DFT results

When conduction electrons in Bi₂Te₃ [Fmm2, #42] is calculated with r2SCAN + SOC (remark: The undoped crystal's own electrons and holes change the coefficient by 10 μV/K or more up to 10¹⁸ per cm³ at 300 K, up to 10¹⁹ at 600 K and up to 10²⁰ at 900 K, and the second set's often at heavier doping and lower temperature too. Those values hang on the gap, and on giving electrons and holes the same relaxation time. r2SCAN usually makes a gap too narrow. HSE06 gives these bands a gap of 0.17 eV), the Seebeck coefficient S at T = 600 K and doping concentration 1e+18 cm⁻³ is -65 μV K⁻¹, the Seebeck coefficient S at T = 600 K and doping concentration 1e+19 cm⁻³ is -114 μV K⁻¹ and the Seebeck coefficient S at T = 600 K and doping concentration 1e+20 cm⁻³ is -98 μV K⁻¹.
We ran r2SCAN + SOC on conduction electrons in In₂TiO₅ [Cmcm, #63] and found that its Seebeck coefficient S at T = 600 K and doping concentration 1e+18 cm⁻³ is -638 μV K⁻¹, its Seebeck coefficient S at T = 600 K and doping concentration 1e+19 cm⁻³ is -440 μV K⁻¹, its Seebeck coefficient S at T = 600 K and doping concentration 1e+20 cm⁻³ is -248 μV K⁻¹ and its Seebeck coefficient S at T = 600 K and doping concentration 1e+21 cm⁻³ is -90 μV K⁻¹.
When hole carriers in YP₃O₉ [Cc, #9] is calculated with r2SCAN + SOC (remark: The holes are so heavy that they may hop rather than move in bands, which the calculation assumes), the Seebeck coefficient S at T = 600 K and doping concentration 1e+18 cm⁻³ is 784 μV K⁻¹, the Seebeck coefficient S at T = 600 K and doping concentration 1e+19 cm⁻³ is 586 μV K⁻¹, the Seebeck coefficient S at T = 600 K and doping concentration 1e+20 cm⁻³ is 387 μV K⁻¹ and the Seebeck coefficient S at T = 600 K and doping concentration 1e+21 cm⁻³ is 186 μV K⁻¹.
When conduction electrons in Ba₃BN₃ [P4/mmm, #123] is calculated with r2SCAN + SOC (remark: The undoped crystal's own electrons and holes change the coefficient by 10 μV/K or more up to 10¹⁹ per cm³ at 900 K, and the second set's often at heavier doping and lower temperature too. Those values hang on the gap, and on giving electrons and holes the same relaxation time. r2SCAN usually makes a gap too narrow. HSE06 gives these bands a gap of 1.31 eV), the Seebeck coefficient S at T = 600 K and doping concentration 1e+18 cm⁻³ is -502 μV K⁻¹, the Seebeck coefficient S at T = 600 K and doping concentration 1e+19 cm⁻³ is -309 μV K⁻¹, the Seebeck coefficient S at T = 600 K and doping concentration 1e+20 cm⁻³ is -136 μV K⁻¹ and the Seebeck coefficient S at T = 600 K and doping concentration 1e+21 cm⁻³ is -77 μV K⁻¹.
We ran r2SCAN + SOC on holes in K2YF5 [Pnma] (remark: The holes are so heavy that they may hop rather than move in bands, which the calculation assumes) and found that its Seebeck coefficient S at T = 600 K and doping concentration 1e+18 cm⁻³ is 833 μV K⁻¹, its Seebeck coefficient S at T = 600 K and doping concentration 1e+19 cm⁻³ is 635 μV K⁻¹, its Seebeck coefficient S at T = 600 K and doping concentration 1e+20 cm⁻³ is 436 μV K⁻¹ and its Seebeck coefficient S at T = 600 K and doping concentration 1e+21 cm⁻³ is 237 μV K⁻¹.
We ran HSE06 + SOC on electrons in ZnIn2Te2S2 [P1] and found that its Seebeck coefficient S at T = 600 K and doping concentration 1e+18 cm⁻³ is -366 μV K⁻¹, its Seebeck coefficient S at T = 600 K and doping concentration 1e+19 cm⁻³ is -181 μV K⁻¹ and its Seebeck coefficient S at T = 600 K and doping concentration 1e+20 cm⁻³ is -81 μV K⁻¹.
We ran HSE06 + SOC on conduction electrons in L21 Ru₂NbAl and found that its Seebeck coefficient S at T = 600 K and doping concentration 1e+18 cm⁻³ is -79 μV K⁻¹, its Seebeck coefficient S at T = 600 K and doping concentration 1e+19 cm⁻³ is -210 μV K⁻¹ and its Seebeck coefficient S at T = 600 K and doping concentration 1e+20 cm⁻³ is -121 μV K⁻¹.
We ran HSE06 + SOC on hole carriers in Th₂AlH₄ [I4/mcm, #140] and found that its Seebeck coefficient S at T = 600 K and doping concentration 1e+18 cm⁻³ is 7 μV K⁻¹, its Seebeck coefficient S at T = 600 K and doping concentration 1e+19 cm⁻³ is 7 μV K⁻¹, its Seebeck coefficient S at T = 600 K and doping concentration 1e+20 cm⁻³ is 7 μV K⁻¹ and its Seebeck coefficient S at T = 600 K and doping concentration 1e+21 cm⁻³ is 7 μV K⁻¹.
When hole carriers in RbH₂PO₄·H₂O [P2₁/c, #14] is calculated with HSE06 + SOC (remark: The holes are so heavy that they may hop rather than move in bands, which the calculation assumes), the Seebeck coefficient S at T = 600 K and doping concentration 1e+18 cm⁻³ is 850 μV K⁻¹, the Seebeck coefficient S at T = 600 K and doping concentration 1e+19 cm⁻³ is 651 μV K⁻¹, the Seebeck coefficient S at T = 600 K and doping concentration 1e+20 cm⁻³ is 453 μV K⁻¹ and the Seebeck coefficient S at T = 600 K and doping concentration 1e+21 cm⁻³ is 254 μV K⁻¹.
When holes in SrGeF6 [R-3] is calculated with HSE06 + SOC (remark: The holes are so heavy that they may hop rather than move in bands, which the calculation assumes), the Seebeck coefficient S at T = 600 K and doping concentration 1e+18 cm⁻³ is 900 μV K⁻¹, the Seebeck coefficient S at T = 600 K and doping concentration 1e+19 cm⁻³ is 702 μV K⁻¹, the Seebeck coefficient S at T = 600 K and doping concentration 1e+20 cm⁻³ is 504 μV K⁻¹ and the Seebeck coefficient S at T = 600 K and doping concentration 1e+21 cm⁻³ is 306 μV K⁻¹.
When hole carriers in Zn₂Sn₂As₃N [C2, #5] is calculated with r2SCAN + SOC (remark: The undoped crystal's own electrons and holes change the coefficient by 10 μV/K or more up to 10¹⁹ per cm³ at 300 K, up to 10²⁰ at 600 K and up to 10²⁰ at 900 K, and the second set's often at heavier doping and lower temperature too. Those values, of which some even have their sign reversed, hang on the gap, and on giving electrons and holes the same relaxation time. r2SCAN usually makes a gap too narrow. HSE06 gives these bands a gap of 0.27 eV), the Seebeck coefficient S at T = 600 K and doping concentration 1e+18 cm⁻³ is -33 μV K⁻¹, the Seebeck coefficient S at T = 600 K and doping concentration 1e+19 cm⁻³ is 74 μV K⁻¹, the Seebeck coefficient S at T = 600 K and doping concentration 1e+20 cm⁻³ is 187 μV K⁻¹ and the Seebeck coefficient S at T = 600 K and doping concentration 1e+21 cm⁻³ is 98 μV K⁻¹.
We ran HSE06 + SOC on conduction electrons in Nb₂S₉ [P-1, #2] and found that its Seebeck coefficient S at T = 600 K and doping concentration 1e+18 cm⁻³ is -730 μV K⁻¹, its Seebeck coefficient S at T = 600 K and doping concentration 1e+19 cm⁻³ is -532 μV K⁻¹, its Seebeck coefficient S at T = 600 K and doping concentration 1e+20 cm⁻³ is -334 μV K⁻¹ and its Seebeck coefficient S at T = 600 K and doping concentration 1e+21 cm⁻³ is -140 μV K⁻¹.
When hole carriers in NaAlSi₂O₆ jadeite is calculated with r2SCAN + SOC (remark: The holes are so heavy that they may hop rather than move in bands, which the calculation assumes), the Seebeck coefficient S at T = 600 K and doping concentration 1e+18 cm⁻³ is 845 μV K⁻¹, the Seebeck coefficient S at T = 600 K and doping concentration 1e+19 cm⁻³ is 647 μV K⁻¹, the Seebeck coefficient S at T = 600 K and doping concentration 1e+20 cm⁻³ is 450 μV K⁻¹ and the Seebeck coefficient S at T = 600 K and doping concentration 1e+21 cm⁻³ is 258 μV K⁻¹.
We ran HSE06 + SOC on conduction electrons in BaSrPdO₃ [C2/m, #12] and found that its Seebeck coefficient S at T = 600 K and doping concentration 1e+18 cm⁻³ is -664 μV K⁻¹, its Seebeck coefficient S at T = 600 K and doping concentration 1e+19 cm⁻³ is -466 μV K⁻¹, its Seebeck coefficient S at T = 600 K and doping concentration 1e+20 cm⁻³ is -269 μV K⁻¹ and its Seebeck coefficient S at T = 600 K and doping concentration 1e+21 cm⁻³ is -86 μV K⁻¹.
When conduction electrons in Rb₂Si₂O₅ [C2/c, #15] is calculated with HSE06 + SOC, the Seebeck coefficient S at T = 600 K and doping concentration 1e+18 cm⁻³ is -493 μV K⁻¹, the Seebeck coefficient S at T = 600 K and doping concentration 1e+19 cm⁻³ is -298 μV K⁻¹ and the Seebeck coefficient S at T = 600 K and doping concentration 1e+20 cm⁻³ is -124 μV K⁻¹.
When electrons in Ag2SnTe2S [Cmc21] is calculated with r2SCAN + SOC (remark: The undoped crystal's own electrons and holes change the coefficient by 10 μV/K or more up to 10¹⁸ per cm³ at 300 K, up to 10¹⁹ at 600 K and up to 10¹⁹ at 900 K, and the second set's often at heavier doping and lower temperature too. Those values hang on the gap, and on giving electrons and holes the same relaxation time. r2SCAN usually makes a gap too narrow. HSE06 gives these bands a gap of 0.52 eV), the Seebeck coefficient S at T = 600 K and doping concentration 1e+18 cm⁻³ is -120 μV K⁻¹, the Seebeck coefficient S at T = 600 K and doping concentration 1e+19 cm⁻³ is -128 μV K⁻¹, the Seebeck coefficient S at T = 600 K and doping concentration 1e+20 cm⁻³ is -106 μV K⁻¹ and the Seebeck coefficient S at T = 600 K and doping concentration 1e+21 cm⁻³ is -62 μV K⁻¹.
When conduction electrons in AgCuHgGeSe₄ [I-4, #82] is calculated with r2SCAN + SOC (remark: The undoped crystal's own electrons and holes change the coefficient by 10 μV/K or more up to 10¹⁸ per cm³ at 300 K, up to 10¹⁹ at 600 K and up to 10¹⁹ at 900 K, and the second set's often at heavier doping and lower temperature too. Those values hang on the gap, and on giving electrons and holes the same relaxation time. r2SCAN can close a real gap), the Seebeck coefficient S at T = 600 K and doping concentration 1e+18 cm⁻³ is -63 μV K⁻¹, the Seebeck coefficient S at T = 600 K and doping concentration 1e+19 cm⁻³ is -95 μV K⁻¹ and the Seebeck coefficient S at T = 600 K and doping concentration 1e+20 cm⁻³ is -96 μV K⁻¹.
When electrons in Rb3ScF6 [Fm-3m] is calculated with r2SCAN + SOC, the Seebeck coefficient S at T = 600 K and doping concentration 1e+18 cm⁻³ is -502 μV K⁻¹, the Seebeck coefficient S at T = 600 K and doping concentration 1e+19 cm⁻³ is -306 μV K⁻¹ and the Seebeck coefficient S at T = 600 K and doping concentration 1e+20 cm⁻³ is -129 μV K⁻¹.
We ran HSE06 + SOC on conduction electrons in dittmarite-type KMgPO₄·H₂O and found that its Seebeck coefficient S at T = 600 K and doping concentration 1e+18 cm⁻³ is -488 μV K⁻¹, its Seebeck coefficient S at T = 600 K and doping concentration 1e+19 cm⁻³ is -292 μV K⁻¹ and its Seebeck coefficient S at T = 600 K and doping concentration 1e+20 cm⁻³ is -119 μV K⁻¹.
When hole carriers in Hf₃N₄ [C2/m, #12] is calculated with r2SCAN + SOC (remark: The undoped crystal's own electrons and holes change the coefficient by 10 μV/K or more up to 10¹⁸ per cm³ at 900 K, and the second set's often at heavier doping and lower temperature too. Those values hang on the gap, and on giving electrons and holes the same relaxation time. r2SCAN usually makes a gap too narrow. HSE06 gives these bands a gap of 1.88 eV), the Seebeck coefficient S at T = 600 K and doping concentration 1e+18 cm⁻³ is 686 μV K⁻¹, the Seebeck coefficient S at T = 600 K and doping concentration 1e+19 cm⁻³ is 488 μV K⁻¹, the Seebeck coefficient S at T = 600 K and doping concentration 1e+20 cm⁻³ is 293 μV K⁻¹ and the Seebeck coefficient S at T = 600 K and doping concentration 1e+21 cm⁻³ is 125 μV K⁻¹.
We ran HSE06 + SOC on hole carriers in AgZnF₃ [R-3c, #167] (remark: The holes are so heavy that they may hop rather than move in bands, which the calculation assumes) and found that its Seebeck coefficient S at T = 600 K and doping concentration 1e+18 cm⁻³ is 925 μV K⁻¹, its Seebeck coefficient S at T = 600 K and doping concentration 1e+19 cm⁻³ is 727 μV K⁻¹, its Seebeck coefficient S at T = 600 K and doping concentration 1e+20 cm⁻³ is 528 μV K⁻¹ and its Seebeck coefficient S at T = 600 K and doping concentration 1e+21 cm⁻³ is 329 μV K⁻¹.
We ran r2SCAN + SOC on conduction electrons in LiSr₃SbO₆ [R-3c, #167] and found that its Seebeck coefficient S at T = 600 K and doping concentration 1e+18 cm⁻³ is -474 μV K⁻¹, its Seebeck coefficient S at T = 600 K and doping concentration 1e+19 cm⁻³ is -279 μV K⁻¹ and its Seebeck coefficient S at T = 600 K and doping concentration 1e+20 cm⁻³ is -111 μV K⁻¹.
We ran HSE06 + SOC on conduction electrons in BiS₂ [P2₁, #4] and found that its Seebeck coefficient S at T = 600 K and doping concentration 1e+18 cm⁻³ is -491 μV K⁻¹, its Seebeck coefficient S at T = 600 K and doping concentration 1e+19 cm⁻³ is -298 μV K⁻¹, its Seebeck coefficient S at T = 600 K and doping concentration 1e+20 cm⁻³ is -141 μV K⁻¹ and its Seebeck coefficient S at T = 600 K and doping concentration 1e+21 cm⁻³ is -65 μV K⁻¹.
We ran HSE06 + SOC on electrons in LiSrAlF6 [P-31c] and found that its Seebeck coefficient S at T = 600 K and doping concentration 1e+18 cm⁻³ is -511 μV K⁻¹, its Seebeck coefficient S at T = 600 K and doping concentration 1e+19 cm⁻³ is -315 μV K⁻¹ and its Seebeck coefficient S at T = 600 K and doping concentration 1e+20 cm⁻³ is -140 μV K⁻¹.
When conduction electrons in Ba₂SiS₄ [Pnma, #62] is calculated with r2SCAN + SOC, the Seebeck coefficient S at T = 600 K and doping concentration 1e+18 cm⁻³ is -632 μV K⁻¹, the Seebeck coefficient S at T = 600 K and doping concentration 1e+19 cm⁻³ is -434 μV K⁻¹, the Seebeck coefficient S at T = 600 K and doping concentration 1e+20 cm⁻³ is -239 μV K⁻¹ and the Seebeck coefficient S at T = 600 K and doping concentration 1e+21 cm⁻³ is -80 μV K⁻¹.